Calculated properties

Compound & Space group & Method & Result \\
\hline
tetragonal Al₂ZnAgLa & I4̄m2, #119 & r²SCAN & La 5d orbital occupancy per atom 2.3; occupied La 5d band center relative to the Fermi level -1.87 eV; La 4f orbital occupancy per atom 0.1; occupied La 4f band center relative to the Fermi level -1.49 eV; Ag 4d orbital occupancy per atom 9.7; occupied Ag 4d band center relative to the Fermi level -5.39 eV \\
tetragonal Zn₄MgBa₂Si₃ & P4̄m2, #115 & r²SCAN & Ba 5p orbital occupancy per atom 6.0; occupied Ba 5p band center relative to the Fermi level -13.37 eV; Zn 3d orbital occupancy per atom 10; occupied Zn 3d band center relative to the Fermi level -7.51 eV; Si 3p orbital occupancy per atom 4.0; occupied Si 3p band center relative to the Fermi level -2.49 eV \\
monoclinic InAgBaTe₃ & P2₁/m, #11 & r2SCAN+rVV10 & Ag 4d orbital occupancy per atom 9.9; silver 4d band centre (filled states only, valence band top at zero) -4.01 eV; Ba 5p orbital occupancy per atom 6.0; barium 5p band centre (filled states only, valence band top at zero) -13.47 eV; In 5s orbital occupancy per atom 1.1; indium 5s band centre (filled states only, valence band top at zero) -6.20 eV \\
monoclinic C₄H₆O₃S₂ & P2₁/c, #14 & r2SCAN+rVV10 & C 2p orbital occupancy per atom 2.4; carbon 2p band centre (filled states only, valence band top at zero) -5.74 eV; H 1s orbital occupancy per atom 0.6; hydrogen 1s band centre (filled states only, valence band top at zero) -5.84 eV; O 2p orbital occupancy per atom 4.4; oxygen 2p band centre (filled states only, valence band top at zero) -4.79 eV \\
La4AlSbN & Cmcm & r2SCAN+rVV10 & La 5d orbital occupancy per atom 1.9; occupied La 5d band center relative to the Fermi level -2.04 eV; La 4f orbital occupancy per atom 0.2; occupied La 4f band center relative to the Fermi level -1.90 eV; Al 3p orbital occupancy per atom 2.2; occupied Al 3p band center relative to the Fermi level -1.08 eV \\
C22H26Cd2N8O18 & P-1 & r2SCAN+rVV10 & N 2p orbital occupancy per atom 2.9; nitrogen 2p band centre (filled states only, valence band top at zero) -4.77 eV; H 1s orbital occupancy per atom 0.5; hydrogen 1s band centre (filled states only, valence band top at zero) -5.97 eV \\
orthorhombic Al₄GaMo & Cmc2₁, #36 & r²SCAN & Al 3p orbital occupancy per atom 2.0; occupied Al 3p band center relative to the Fermi level -4.29 eV \\
RbTlCeF6 & P42nm & r²SCAN & Ce 5d orbital occupancy per atom 1.2; cerium 5d band centre (filled states only, valence band top at zero) -2.89 eV; Ce 4f orbital occupancy per atom 0.8; cerium 4f band centre (filled states only, valence band top at zero) -1.96 eV; F 2p orbital occupancy per atom 5.5; fluorine 2p band centre (filled states only, valence band top at zero) -2.14 eV \\
tetragonal Al₄Ga₃Sr₂Ge & P4̄m2, #115 & r²SCAN & Ge 4s orbital occupancy per atom 1.4; occupied Ge 4s band center relative to the Fermi level -8.54 eV; Ge 4p orbital occupancy per atom 2.9; occupied Ge 4p band center relative to the Fermi level -3.55 eV \\
Hf3Cu4Zn2 & C2/m & r²SCAN & Hf 5d orbital occupancy per atom 3.5; occupied Hf 5d band center relative to the Fermi level -2.39 eV; Cu 3d orbital occupancy per atom 9.7; occupied Cu 3d band center relative to the Fermi level -3.47 eV; Zn 3d orbital occupancy per atom 9.9; occupied Zn 3d band center relative to the Fermi level -7.55 eV \\
rhombohedral Cr₈Mn₃CuSe₁₆ & R3m, #160 & r²SCAN & Se 4p orbital occupancy per atom 4.7; occupied Se 4p band center relative to the Fermi level -3.12 eV \\
Ba2YAlS5 & Cmc21 & r2SCAN+rVV10 & Ba 5p orbital occupancy per atom 6.0; barium 5p band centre (filled states only, valence band top at zero) -11.52 eV; Y 4d orbital occupancy per atom 1.8; Al 3p orbital occupancy per atom 1.6; S 3p orbital occupancy per atom 5.0; sulfur 3p band centre (filled states only, valence band top at zero) -1.48 eV \\
orthorhombic SnSr₂Te₃ & Immm, #71 & r2SCAN+rVV10 & Sn 5s orbital occupancy per atom 1.9; tin 5s band centre (filled states only, valence band top at zero) -5.57 eV; Sn 5p orbital occupancy per atom 1.8; Te 5s orbital occupancy per atom 1.8; tellurium 5s band centre (filled states only, valence band top at zero) -10.33 eV; Te 5p orbital occupancy per atom 5.1 \\
hexagonal Ba₇BrClF₁₂ & P6̄, #174 & r²SCAN & F 2p orbital occupancy per atom 5.8; fluorine 2p band centre (filled states only, valence band top at zero) -1.93 eV \\
La2YAg2 & P21/m & r²SCAN & Ag 4d orbital occupancy per atom 9.7; occupied Ag 4d band center relative to the Fermi level -5.18 eV \\
tetragonal lanthanum oxybromide & P4/nmm, #129 & r²SCAN & Br 4p orbital occupancy per atom 5.4; bromine 4p band centre (filled states only, valence band top at zero) -1.42 eV \\
triclinic C₁₉H₁₇NO₃ & P1̄, #2 & r2SCAN+rVV10 & C 2p orbital occupancy per atom 2.7; carbon 2p band centre (filled states only, valence band top at zero) -5.41 eV; H 1s orbital occupancy per atom 0.7; hydrogen 1s band centre (filled states only, valence band top at zero) -6.16 eV; O 2p orbital occupancy per atom 4.5; oxygen 2p band centre (filled states only, valence band top at zero) -4.55 eV \\
VMoSe2S2 & P-6m2 & r2SCAN+rVV10 & V 3d orbital occupancy per atom 3.7; occupied V 3d band center relative to the Fermi level -2.86 eV; Mo 4d orbital occupancy per atom 5.2; occupied Mo 4d band center relative to the Fermi level -2.68 eV; Se 4p orbital occupancy per atom 4.2; occupied Se 4p band center relative to the Fermi level -3.19 eV \\
hexagonal PdZr₃Sc₃Te₂ & P6̄2m, #189 & r²SCAN & Te 5s orbital occupancy per atom 1.6; occupied Te 5s band center relative to the Fermi level -12.81 eV; Te 5p orbital occupancy per atom 4.4; occupied Te 5p band center relative to the Fermi level -4.69 eV \\
Ba2Pd3AgIn4 & P-4m2 & r²SCAN & In 5s orbital occupancy per atom 1.4; occupied In 5s band center relative to the Fermi level -5.47 eV; In 5p orbital occupancy per atom 2.2; occupied In 5p band center relative to the Fermi level -2.29 eV \\
ScTiIrO6 & P-31c & r²SCAN & O 2p orbital occupancy per atom 4.9; oxygen 2p band centre (filled states only, valence band top at zero) -3.97 eV \\
AgNiPtO4 & Imma & r2SCAN+U & Ag 4d orbital occupancy per atom 9.7; occupied Ag 4d band center relative to the Fermi level -2.29 eV; Ni 3d orbital occupancy per atom 8.1; occupied Ni 3d band center relative to the Fermi level -3.42 eV; Pt 5d orbital occupancy per atom 7.6; occupied Pt 5d band center relative to the Fermi level -3.99 eV \\
trigonal Zr₃Br₄Cl₂ & P3m1, #156 & r2SCAN+rVV10 & Zr 4d orbital occupancy per atom 2.9; zirconium 4d band centre (filled states only, valence band top at zero) -2.77 eV; Br 4p orbital occupancy per atom 5.2; bromine 4p band centre (filled states only, valence band top at zero) -5.32 eV; Cl 3p orbital occupancy per atom 5.3; chlorine 3p band centre (filled states only, valence band top at zero) -6.24 eV \\
ErPdSi & Pmmn & r²SCAN & Er 5d orbital occupancy per atom 2.1; occupied Er 5d band center relative to the Fermi level -2.93 eV; Pd 4d orbital occupancy per atom 9.2; occupied Pd 4d band center relative to the Fermi level -3.89 eV; Si 3p orbital occupancy per atom 3.0; occupied Si 3p band center relative to the Fermi level -3.12 eV \\
triclinic RuC₄O₄F₆ & P1̄, #2 & r2SCAN+rVV10 & Ru 4d orbital occupancy per atom 6.5; ruthenium 4d band centre (filled states only, valence band top at zero) -2.59 eV; C 2p orbital occupancy per atom 1.3; carbon 2p band centre (filled states only, valence band top at zero) -8.86 eV; O 2p orbital occupancy per atom 4.5; oxygen 2p band centre (filled states only, valence band top at zero) -6.17 eV \\
monoclinic C₁₅H₁₂S₈ & P2₁/c, #14 & r2SCAN+rVV10 & C 2p orbital occupancy per atom 3.2; H 1s orbital occupancy per atom 0.6; hydrogen 1s band centre (filled states only, valence band top at zero) -5.75 eV; S 3p orbital occupancy per atom 4.0; sulfur 3p band centre (filled states only, valence band top at zero) -4.29 eV \\
triclinic Co₂RbCsBr₈ & P1̄, #2 & r2SCAN+U+rVV10 & Cs 5p orbital occupancy per atom 6.0; cesium 5p band centre (filled states only, valence band top at zero) -6.48 eV; Rb 4p orbital occupancy per atom 6.0; rubidium 4p band centre (filled states only, valence band top at zero) -9.23 eV; Co 3d orbital occupancy per atom 7.1; cobalt 3d band centre (filled states only, valence band top at zero) -4.22 eV \\
monoclinic C₂H₂KN₅O₂ & P2₁/c, #14 & r2SCAN+rVV10 & K 3p orbital occupancy per atom 6.0; potassium 3p band centre (filled states only, valence band top at zero) -10.88 eV; C 2p orbital occupancy per atom 2.6; carbon 2p band centre (filled states only, valence band top at zero) -5.03 eV; O 2p orbital occupancy per atom 4.5; oxygen 2p band centre (filled states only, valence band top at zero) -2.68 eV \\
orthorhombic SrLiK₂Br₅ & Cmc2₁, #36 & r2SCAN+rVV10 & K 3p orbital occupancy per atom 6.0; potassium 3p band centre (filled states only, valence band top at zero) -11.74 eV; Br 4p orbital occupancy per atom 5.8; bromine 4p band centre (filled states only, valence band top at zero) -1.05 eV \\
Pd3Au2Sn & Cmmm & r²SCAN & Sn 5p orbital occupancy per atom 2.6; occupied Sn 5p band center relative to the Fermi level -4.37 eV \\
tetragonal Ge₃O₄ & P4₂/mbc, #135 & r²SCAN & Ge 4s orbital occupancy per atom 1.3; germanium 4s band centre (filled states only, valence band top at zero) -5.93 eV; Ge 4p orbital occupancy per atom 1.2; germanium 4p band centre (filled states only, valence band top at zero) -4.61 eV; O 2p orbital occupancy per atom 5.0; oxygen 2p band centre (filled states only, valence band top at zero) -4.80 eV \\
monoclinic SnAu₂Sr₂ & C2/c, #15 & r²SCAN & Au 5d orbital occupancy per atom 9.8; occupied Au 5d band center relative to the Fermi level -4.80 eV; Sn 5s orbital occupancy per atom 1.7; occupied Sn 5s band center relative to the Fermi level -7.33 eV; Sn 5p orbital occupancy per atom 3.8; occupied Sn 5p band center relative to the Fermi level -2.22 eV \\